DFT results

When Zn2ZrHf5O2 (Amm2, no. 38) (at 8 gigapascals) is calculated with HSE, the volume is 15.7 Å³/atom.
When CaLaCuGe3 (Fmmm) is calculated with r²SCAN, the electrons per atom (filled shells, La 5d) is 2.2, the band centre from the Fermi level (filled shells, La 5d) is -2.52 eV, the electrons per atom (filled shells, La 4f) is 0.2, the band centre from the Fermi level (filled shells, La 4f) is -1.93 eV, the electrons per atom (filled shells, Cu 3d) is 9.7 and the band centre from the Fermi level (filled shells, Cu 3d) is -3.66 eV.
We ran r²SCAN on V2LaGe2 (I4/mmm, no. 139) and found that its quadrupole coupling size (V) is 0.167 MHz, its highest NQR line (V) is 0.036 MHz, its field gradient Vzz (Ge) is 10.9 ×10²¹ V/m², its field gradient's asymmetry (Ge) is 0.00, its quadrupole coupling size (Ge) is 51.5 MHz and its highest NQR line (Ge) is 8.59 MHz.
When Zn2Au4MgBa (R-3m, no. 166) is calculated with r²SCAN, the interband ε2 (3 eV) is 6.9 and the interband ε2 (5 eV) is 4.3.
When substitutional indium on the gallium site adjacent to substitutional indium on the gallium site (In_Ga–In_Ga) in zinc-blende gallium arsenide (F-43m, no. 216) is calculated with HSE, the binding energy (positive if they attract) (In_Ga(0) + In_Ga(0) → In_Ga–In_Ga(0)) is -0.02 eV.
We ran r²SCAN on In4Mg4Ba5 (I4/m, no. 87) and found that its field gradient Vzz (Mg) is 0.94 ×10²¹ V/m², its field gradient's asymmetry (Mg) is 0.09, its quadrupole coupling size (Mg) is 4.54 MHz, its highest NQR line (Mg) is 1.36 MHz, its field gradient Vzz (In) is 5.59 ×10²¹ V/m² and its field gradient's asymmetry (In) is 0.12.
When BeP2 (beryllium diphosphide) (P2_1/c, no. 14) is calculated with HSE06 + spin-orbit coupling, the undoped conductivity over relaxation time (best conducting, 900 K) is 0.00058 ×10¹⁸ per Ω m s, the undoped conductivity over relaxation time (second, 900 K) is 0.00014 ×10¹⁸ per Ω m s and the undoped conductivity over relaxation time (third, 900 K) is 5.3e-05 ×10¹⁸ per Ω m s.
We ran MEAM (force field) on TiCo (Pm-3m) (+2% biaxial strain in the (110) plane) and found that its energy relative to the unstrained cell is 10.81 meV/atom and its mean in-plane stress, positive in tension is 6.644 GPa.
We ran HSE on In3RuMg2 (R-3m, no. 166) and found that its calculated band gap is 0.00 eV.
We ran r2SCAN+U on PuCaKCl6 (P-31c, no. 163) and found that its mean Bader basin volume (K) is 22.7 Å³, its mean Bader basin volume (Ca) is 13.2 Å³, its mean Bader basin volume (Pu) is 20.6 Å³ and its mean Bader basin volume (Cl) is 37.5 Å³.
We ran HSE on a hydrogen interstitial defect (H_i) in Sn2BaO3 (C2/c, no. 15) and found that its transition level above valence band (+1/-1) is 1.34 eV and its transition level below conduction band (+1/-1) is 0.38 eV.
When MnCa3Cl8 (R-3m, no. 166) is calculated with r2SCAN+U+rVV10, the electrons per atom (filled shells, Mn 3d) is 5.2, the band centre from the valence band top (filled shells, Mn 3d) is -2.67 eV, the electrons per atom (filled shells, Cl 3p) is 5.7 and the band centre from the valence band top (filled shells, Cl 3p) is -2.03 eV.
We ran r2SCAN+D3(BJ) on CuS2C2O6F6 (P-1) and found that its longest distance from S to its first shell of neighbours is 1.461 Å.
When C16H19ClO2S (P-1, no. 2) is calculated with r2SCAN+rVV10, the energy above hull is 162 meV/atom, the cohesive energy is 4.72 eV/atom and the density is 1.43 g/cm³.
When the (11-20) surface of AuCrTe2 (R-3m) (3.9 Å film) is calculated with AM05, the work function is 4.94 eV.
When Ni4Pt (I4/m) is calculated with r²SCAN, the states at the Fermi level is 1.11 per eV per atom.